First-principles data

SiAlOx glass (Si:Al = 77:23) by a learned potential -> mass per unit volume 2.300 g/cm^3, atomic number density 68.895 atoms/nm³, mean cationic coordination number 4.020
aluminum lanthanum magnesium oxynitride glass (Al0.6La0.33Mg0.07O1.047N0.278) by r²SCAN+rVV10 (remark: a learned potential made the glass) -> density (d) 4.481 g/cm^3, E 113.473 GPa, mean cationic coordination number ⟨CN⟩ 5.054, average bond length d_avg 2.141 Å, formation energy -2.938 eV per atom
MgTaRh2 (I4/mmm) by r²SCAN -> theoretical density 11.22 g/cm^3, energy above the convex hull of competing phases 10 meV atom⁻¹, crystal binding energy relative to isolated atoms 5.75 eV per atom, total DOS at the Fermi energy 0.33 per eV per atom
AlSi4As (Pmn21) by r²SCAN -> theoretical density 2.81 g/cm^3, energy above the convex hull of competing phases 38 meV atom⁻¹, crystal binding energy relative to isolated atoms 4.36 eV per atom
Ba4O10Ti3 (Fmm2) by r²SCAN -> theoretical density 5.95 g/cm^3, energy above the convex hull of competing phases 3 meV atom⁻¹, crystal binding energy relative to isolated atoms 6.33 eV per atom
In3O6Sc (R-3) by r²SCAN -> theoretical density 6.46 g/cm^3, energy above the convex hull of competing phases 31 meV atom⁻¹, crystal binding energy relative to isolated atoms 5.15 eV per atom
AgLa2LiTe4 (P-4) by r²SCAN+rVV10 -> theoretical density 5.58 g/cm^3, energy above the convex hull of competing phases 88 meV atom⁻¹, crystal binding energy relative to isolated atoms 4.25 eV per atom
AuP3Sn2 (Cc) by r²SCAN -> theoretical density 5.99 g/cm^3, energy above the convex hull of competing phases 56 meV atom⁻¹, crystal binding energy relative to isolated atoms 3.38 eV per atom, total DOS at the Fermi energy 0.01 per eV per atom
Ni2Sc2Zn (Immm) by r²SCAN -> theoretical density 5.79 g/cm^3, energy above the convex hull of competing phases -18 meV atom⁻¹, crystal binding energy relative to isolated atoms 4.26 eV per atom, total DOS at the Fermi energy 0.59 per eV per atom
Ca3Fe3O14SbSi2 (P321) by r²SCAN+U -> theoretical density 3.94 g/cm^3
Fe13Si2 (P-1) by r²SCAN -> theoretical density 7.51 g/cm^3, energy above the convex hull of competing phases 11 meV atom⁻¹, crystal binding energy relative to isolated atoms 4.79 eV per atom, total DOS at the Fermi energy 0.52 per eV per atom
AuNi3Sb4Sr2 (P-4m2) by r²SCAN -> theoretical density 7.91 g/cm^3
In4Li2MgPt4Ti4 (P-42m) by r²SCAN -> theoretical density 9.59 g/cm^3, energy above the convex hull of competing phases 11 meV atom⁻¹, crystal binding energy relative to isolated atoms 4.44 eV per atom
Mg3V2O8 (magnesium orthovanadate) (Cmce) by r²SCAN+rVV10 -> theoretical density 3.55 g/cm^3, energy above the convex hull of competing phases -30 meV atom⁻¹, crystal binding energy relative to isolated atoms 5.81 eV per atom [lab value: density 3.473 g/cm³ (orthorhombic, calculated from unit cell, X-ray)]
Hf2TiOs2Pd2 (I4/mmm) by r²SCAN -> theoretical density 14.57 g/cm^3, energy above the convex hull of competing phases 61 meV atom⁻¹, crystal binding energy relative to isolated atoms 6.72 eV per atom, total DOS at the Fermi energy 0.33 per eV per atom
TiMo7 (Im-3m) by r²SCAN -> theoretical density 9.59 g/cm^3, energy above the convex hull of competing phases 4 meV atom⁻¹, crystal binding energy relative to isolated atoms 5.60 eV per atom, total DOS at the Fermi energy 0.47 per eV per atom
VRe2 (Fd-3m) by PBEsol -> theoretical density 15.29 g/cm^3, average nearest-neighbor distance 2.679 Å, length of lattice vector a 7.165 Å, avg. NN distance at the Re site (6 neighbors) 2.533 Å
In0.54Al0.25W0.12Zn0.09Ox glass by r²SCAN+rVV10 (remark: a learned potential made the glass) -> mass per unit volume 6.05 g/cm^3
GeScSr (I4/mmm) by r²SCAN -> theoretical density 4.15 g/cm^3, energy above the convex hull of competing phases 50 meV atom⁻¹, crystal binding energy relative to isolated atoms 3.93 eV per atom, total DOS at the Fermi energy 0.27 per eV per atom
ZnH2CdO2Cl2 (P3m1) by r²SCAN -> theoretical density 4.203 g/cm^3, average nearest-neighbor distance 1.685 Å, length of lattice vector a 3.509 Å, lattice constant c 10.47 Å, avg. NN distance at the Zn site (3 neighbors) 2.158 Å
Se2Te4Zr3 (Cm) by r²SCAN+rVV10 -> theoretical density 5.918 g/cm^3, average nearest-neighbor distance 2.780 Å, length of lattice vector a 14.87 Å, b-axis lattice constant 3.922 Å, lattice constant c 9.483 Å, cell angle beta (conventional cell) 107.0 deg
B2Li3NiPd12 (Cm) by r²SCAN -> theoretical density 9.09 g/cm^3, energy above the convex hull of competing phases 24 meV atom⁻¹, crystal binding energy relative to isolated atoms 4.25 eV per atom, total DOS at the Fermi energy 0.41 per eV per atom
Al2Au2Sc (I4/mmm) by r²SCAN (remark: elastically unstable) -> theoretical density 8.87 g/cm^3
BaP2Ti (C2/c) by r²SCAN -> theoretical density 3.68 g/cm^3, energy above the convex hull of competing phases 178 meV atom⁻¹, crystal binding energy relative to isolated atoms 4.48 eV per atom